Task: estimate the r2SCAN+rVV10 result for CoVAsO6 (Cc) (remark: another spin order may be lower).
Answer: net moment per formula unit 3.00 μB

Task: estimate the DFT-r2SCAN result for Ti3IrCo2 (P-3m1).
Answer: magnetic moment 2.65 μB per formula unit

Task: estimate the DFT-HSE06 result for EuPbTi2O6 (I-42m) (remark: another spin order may be lower).
Answer: magnetic moment 7.0 μB/formula unit

Q: What does DFT-r2SCAN give for Fe4Ni2Pt (Cmmm)?
A: The net magnetic moment is 13.54 μB/formula unit.

Task: estimate the DFT-r2SCAN result for Cr(OH)2 (P1).
Answer: magnetic moment 0.00 μB per formula unit

Task: estimate the DFT-r2SCAN result for Ba24Hf5VO36 (P-1) (remark: the magnetic order is undecided).
Answer: magnetic moment per formula unit 1.00 μB

Q: What does BLYP give for TaCrMo4C4 (P2/m) (remark: another spin order may be lower)?
A: The net moment per formula unit is 1.22 μB.

Task: estimate the DFT-PBEsol result for ZrWSi (P-62m).
Answer: magnetic moment per formula unit 0.00 μB

Task: estimate the BEEF-vdW result for CrMn2I6 (C2/m) (remark: other calculations of this phase find no net moment).
Answer: total spin moment 14.00 μB per formula unit

Q: What does DFT-r2SCAN give for Ni9OsPt2 (C2/m)?
A: The magnetic moment is 7.52 μB per formula unit.

Task: estimate the DFT-r2SCAN result for BaN2 (I4/mmm).
Answer: net magnetic moment 0.00 μB per formula unit

Task: estimate the r2SCAN+rVV10 result for TlSbS2 (Cm).
Answer: net magnetic moment 0.00 μB per formula unit

Task: estimate the DFT-r2SCAN result for In3GaO6 (Pnma).
Answer: magnetic moment 0.00 μB per formula unit

Task: estimate the rSCAN result for CoPd (P4/mmm).
Answer: net moment 2.36 μB per formula unit

Q: What does r2SCAN+D4 give for RhSCl (P-3m1)?
A: The net moment per formula unit is 0.00 μB.

Q: What does DFT-PBEsol give for Ce2S3 (Pnma)?
A: The total magnetic moment is 1.73 μB per formula unit.

Task: estimate the DFT-r2SCAN result for SrZn2O3 (Immm).
Answer: magnetic moment per formula unit 0.00 μB

Task: estimate the r2SCAN+U result for Al2Mo3O12 (R-3c).
Answer: magnetic moment 0.00 μB per formula unit

Q: What does r2SCAN+U+rVV10 give for Li2CaMnI6 (R3)?
A: The magnetic moment is 0.00 μB per formula unit.

Q: What does DFT-r2SCAN give for Tc2FeAl3 (Pmmm)?
A: The net magnetic moment per formula unit is 0.00 μB.

Task: estimate the DFT-r2SCAN result for IrP2 (P21/c).
Answer: total spin moment per formula unit 0.00 μB

Task: estimate the DFT-r2SCAN result for Pb3Ru3O10 (Imm2).
Answer: magnetic moment per formula unit 0.25 μB

Q: What does r2SCAN+rVV10 give for Ba2NBr (P-3m1)?
A: The net moment is 0.00 μB per formula unit.

Task: estimate the PBE+D3(BJ) result for WVS4 (P-6m2) (remark: another spin order may be lower).
Answer: net magnetic moment 0.72 μB per formula unit